Calculated properties

| Crystal | Symmetry | Method | Result |
|---|---|---|---|
| DyCoGa4Si | P4/mmm | DFT (r2SCAN) | unit cell volume 116.4 Å³; number of atoms in the cell 7 |
| La₃P₂Se | P3̄m1 | DFT (r2SCAN) | unit cell volume 168.8 Å³; number of formula units Z 1 |
| Sr₃Bi₂S₄Te₂ | R3̄m | optB88-vdW | unit cell volume (hexagonal axes, 33 atoms) 982.8 Å³ |
| strontium pyroantimonate weberite | - | DFT (r2SCAN) | unit cell volume 600.3 Å³; number of formula units Z 4 |
| K₃RbCl₈F₄ | I4/mmm | DFT (PBEsol) | unit cell volume 788.4 Å³; number of formula units Z 2 |
| ordered Cs₁.₅Rb₀.₅PdH₂ | Amm2 | DFT (r2SCAN) | unit cell volume 526.7 Å³; number of atoms in the cell 20 |
| MgLa₂TlN | P4/mmm | HISS | unit cell volume (Z = 1) 119.3 Å³ |
| Tb2CoGa12 | P4/nbm | DFT (PBE) | unit cell volume 555.6 Å³; number of formula units Z 2 |
| Sr2CoPtO6 | P21/c | r2SCAN+U | unit cell volume (20 atoms) 242.6 Å³ |
| Mg2SiGeO6 | Cm | DFT (PBEsol) | unit cell volume 193.2 Å³; number of formula units Z 2 |
| CdI2-type hafnium(IV) telluride | - | DFT (LDA) | unit cell volume 82.86 Å³; number of formula units Z 1 |
| ZrZnBi₂ | P4/nmm | r2SCAN+rVV10 | unit cell volume 199.3 Å³; number of formula units Z 2 |
| marcasite-type OsP2 | Pnnm | DFT (PBEsol) | unit cell volume 87.58 Å³; number of atoms in the cell 6; volume per atom 14.60 Å³ |
| AuBS₂ | I4̄2d | vdW-DF2 | unit cell volume (16 atoms) 282.2 Å³ |
| zincochromite (zinc chromite) | - | DFT (r2SCAN) | unit cell volume (Z = 8) 575.1 Å³ |
| ordered Ba₀.₅Sr₀.₅ZrO₃ | Fm3̄m | PET-OMat-S (machine-learned potential) | unit cell volume 594.8 Å³; number of atoms in the cell 40 |